compound & symmetry & theory & result \\
\hline
orthorhombic CaAmO(BO3) & Pnma & r2SCAN & total spin moment per formula unit 6.00 μB \\
U2PdGa3 & P6/mmm & r2SCAN & magnetic moment 2.69 μB/formula unit \\